Calculated properties

Zn2PuLaAs2O2 (P4mm) by r2SCAN → cell volume (8 atoms) 148.1 Å³
rock salt GeSe (Fm-3m) by PBEsol → unit cell volume (Z = 4) 171.5 Å³
SnZrHfSe5Te (Cm) by r2SCAN+rVV10+SOC → unit cell volume 490.8 Å³, number of atoms in the cell 18, volume per atom 27.26 Å³
PtMoS3Se (Pm) by rVV10 → unit cell volume 126.6 Å³, number of formula units Z 1
VRbO2 (P4/mmm) by PBE → unit cell volume 60.79 Å³, number of formula units Z 1, volume per atom 15.20 Å³
Co3NiSi4 (R3) by CHGNet 0.3.0 (machine-learned potential) → volume of the conventional unit cell (hexagonal axes, 24 atoms) 264.1 Å³
CuMg2 (Fm-3m) by WC → unit-cell volume 240.4 Å³, number of atoms in the cell 12
HgAg2SiSeTe3 (Cm) by SG4 → cell volume 459.7 Å³, number of atoms in the cell 16